DFT results

Calculations on tin monophosphide (SnP) (P4/mmm) with DFT (r2SCAN) yield an interband part of Im ε(ω) at a photon energy of 0.5 eV of 5.6, an interband part of Im ε(ω) at a photon energy of 0.75 eV of 2.4, an interband part of Im ε(ω) at a photon energy of 1 eV of 3.1, an interband part of Im ε(ω) at a photon energy of 1.25 eV of 13, an interband part of Im ε(ω) at a photon energy of 1.5 eV of 41 and an interband part of Im ε(ω) at a photon energy of 2 eV of 44.

With DFT (r2SCAN), we obtain for Ta₃Ga₂ (P4/mbm) an interband part of Im ε(ω) at a photon energy of 3 eV of 15 and an interband part of Im ε(ω) at a photon energy of 5 eV of 11.

Calculations on AuSnTe (Pca2₁) with r²SCAN+rVV10 yield an interband part of Im ε(ω) at a photon energy of 0.5 eV of 56, an interband part of Im ε(ω) at a photon energy of 0.75 eV of 36, an interband part of Im ε(ω) at a photon energy of 1 eV of 18, an interband part of Im ε(ω) at a photon energy of 1.25 eV of 23, an interband part of Im ε(ω) at a photon energy of 1.5 eV of 30 and an interband part of Im ε(ω) at a photon energy of 2 eV of 26.

With DFT (r2SCAN), we obtain for Ir₇Al (Fm3̄m) an interband part of Im ε(ω) at a photon energy of 0.5 eV of 111, an interband part of Im ε(ω) at a photon energy of 0.75 eV of 80, an interband part of Im ε(ω) at a photon energy of 1 eV of 46, an interband part of Im ε(ω) at a photon energy of 1.25 eV of 44, an interband part of Im ε(ω) at a photon energy of 1.5 eV of 36 and an interband part of Im ε(ω) at a photon energy of 2 eV of 31.